DFT results

Crystal & Symmetry & Method & Remark & Reaction energy for loss of solid sulfur [eV per S atom] \\
\hline
Hg₂ZnS₃ & Cmc2₁, No. 36 & r2SCAN & the crystal is unstable & 0.40 \\